Calculated properties

DFT-r2SCAN gives hexagonal Si8C8H3 in P6_3 a total spin moment of 0.00 μB per formula unit.
DFT-r2SCAN predicts that cubic Sr2FeH6 in Fm-3m has a total spin moment of 0.00 μB per formula unit.
DFT-r2SCAN predicts that tetragonal LaFeSi in P4/nmm has a total spin moment of 0.00 μB per formula unit.
r2SCAN+rVV10 predicts that tetragonal RbCuO in I4/mmm has a total spin moment of 0.00 μB per formula unit.